DFT results

Task: estimate the LDA (VWN) result for ScCu₂Zn in Pm-3m, No. 221.
Answer: mean density of states in a window of roughly ±0.4 eV centred on E_F 0.587 states/eV per atom